magnesium molybdenum nitride (Mg3MoN4) (Pmn2_1), Mo 3d, reference: molybdenum, in space group 229 / r²SCAN / binding energy from the valence band top 228.73 eV / binding energy shift 0.83 eV / initial state part of the shift -0.59 eV / screening part of the shift 1.42 eV